{"formula": "Ir8Cu", "sg": "I4/mmm", "case": "(100) surface, 4.0 Å film", "xc": "BEEF-vdW", "calculated electronic band gap [eV]": 0.0}
{"formula": "NaAg4F5", "sg": "I4/m", "xc": "HSE06", "calculated electronic band gap [eV]": 1.8}
{"formula": "monoclinic CoNi2Na2O6", "sg": "C2/m", "xc": "HSE06", "calculated electronic band gap [eV]": 2.3}
{"formula": "monoclinic Al16Gd12La4O47", "sg": "Pm", "xc": "HSE06", "calculated electronic band gap [eV]": 2.9}